GGA-PBE predicts that SbB3O6 [#1] has a volume of the conventional unit cell of 619.6 Å³, a number of atoms in the cell of 20 and a volume per atom of 30.98 Å³.

SevenNet-l3i5 (machine-learned potential) predicts that ordered Ba0.5Sr0.5TiSe3 [#123] has a conventional cell volume of 259.5 Å³ and a number of atoms in the cell of 10.

MACE-MPA-0 (machine-learned potential) gives VZr3CN3 [#38] a unit cell volume (Z = 2) of 184.9 Å³.

non-SCC DFTB (tight binding) predicts that beta-silicon nitride has a unit-cell volume of 146.5 Å³ and a number of formula units Z of 2.

rev-vdW-DF2 predicts that TbSeBr [#59] has a cell volume V of 185.0 Å³, a number of atoms in the cell of 6 and a volume per atom of 30.84 Å³.

rev-vdW-DF2 gives MoNbSe3S [#156] a conventional cell volume (Z = 1) of 125.1 Å³.

HSE gives AlIn3ScN5 [#44] a cell volume V of 282.2 Å³ and a number of formula units Z of 2.

LDA predicts that Heusler SnPd2Mn has a unit cell volume of 244.3 Å³ and a number of formula units Z of 4.